DFT results

hexagonal dipalladium silicide (Pd2Si) (P-62m); DFT (r2SCAN); average C_abs/V of a small sphere in water (λ = 700–1350 nm) 5.8 μm² per μm³; average C_abs/V of a small sphere in water (λ = 400–700 nm) 13.1 μm² per μm³
ScZrSi3 (Pmmn); DFT (r2SCAN); average C_abs/V of a small sphere in water (λ = 700–1350 nm) 5.3 μm² per μm³; average C_abs/V of a small sphere in water (λ = 400–700 nm) 11.5 μm² per μm³
tetragonal Pt2SrSb2 (P4/nmm); DFT (r2SCAN); average C_abs/V of a small sphere in water (λ = 700–1350 nm) 7.0 μm² per μm³; average C_abs/V of a small sphere in water (λ = 400–700 nm) 24.9 μm² per μm³
cubic PdMo3Nb4 (Im-3m); r²SCAN+rVV10; average C_abs/V of a small sphere in water (λ = 700–1350 nm) 2.6 μm² per μm³; average C_abs/V of a small sphere in water (λ = 400–700 nm) 10.1 μm² per μm³
orthorhombic Sn6NiLu2 (Cmmm); DFT (r2SCAN); average C_abs/V of a small sphere in water (λ = 700–1350 nm) 4.0 μm² per μm³; average C_abs/V of a small sphere in water (λ = 400–700 nm) 12.9 μm² per μm³
hexagonal ScLiSi (P-62m); DFT (r2SCAN); average C_abs/V of a small sphere in water (λ = 700–1350 nm) 3.4 μm² per μm³; average C_abs/V of a small sphere in water (λ = 400–700 nm) 14.6 μm² per μm³